DFT results

crystal & symmetry & theory & cell volume [Å³] & number of atoms in the cell \\
\hline
MgLaCu & P$\bar{6}$2m, no. 189 & GGA-PBEsol & 205.3 & 9 \\